Crystal; Symmetry; Functional; Largest persistent d-electron local moment in the paramagnet [Bohr magnetons]; Maximum instantaneous local moment of a d shell [Bohr magnetons]
AuCoS₂; #194; PBEsol+DMFT; 0.052; 1.267